Simulation summary

formula; symmetry; theory; conventional cell volume (hexagonal axes, Z = 3) [Å³]
Ga4Al3P3Sb4; R3m; DFT (PBEsol); 1050